Simulation summary

| Formula | Space group | Functional | Result |
|---|---|---|---|
| Te₂MoO₉ | Cmmm, #65 | GGA-PBE | volume of the conventional unit cell (Z = 2) 373.8 Å³; volume per atom 15.58 Å³ |
| Cs2SnI6 | Fm-3m | HSEsol | volume of the conventional unit cell 1567 Å³; number of formula units Z 4; volume per atom 43.52 Å³ |
| ZnWN₂ | P6₃mc, #186 | HSE | volume of the conventional unit cell 83.92 Å³; number of formula units Z 2 |
| SnO₂ | Cc, #9 | SCAN | volume of the conventional unit cell (Z = 8) 524.7 Å³ |
| Ba₂Mo₃O₁₀ | C2/m, #12 | r2SCAN+U | volume of the conventional unit cell 816.0 Å³; number of atoms in the cell 60; volume per atom 13.60 Å³ |
| VRuCoAg | Pmmm, #47 | PET-OMat-S (machine-learned potential) | volume of the conventional unit cell 54.42 Å³; number of formula units Z 1; volume per atom 13.61 Å³ |
| Ag₃ZrNbS₅ | P3m1, #156 | r2SCAN+rVV10 | volume of the conventional unit cell (10 atoms) 196.2 Å³ |
| Mn₆Si₂B | P-62m, #189 | GGA-PBEsol | volume of the conventional unit cell 93.15 Å³; number of formula units Z 1 |